GdAgTe2 (space group P-421m), temperature: 300, mass of: Ag, mass: 197.0 by Boltzmann equation in r²SCAN+rVV10, with Ag's mass set to 197 → r²SCAN BTE mode-averaged phonon linewidth normalized by frequency at 300 K with mass substitution on one element 5.23 %, wave-like tunneling fraction of the lattice thermal conductivity at 300 K from the Boltzmann transport equation in r2SCAN with the mass of one element altered 15.53 %, 4-phonon to total scattering rate ratio τ_4ph⁻¹/τ_tot⁻¹ for heat-carrying modes with one element's mass rescaled (phonon BTE, r2SCAN, 300 K) 12.5 %, mean free path Λ50 at which the normalized cumulative κ_lat reaches 0.5 (r²SCAN BTE, one element's mass modified, T = 300 K) 19.9 nm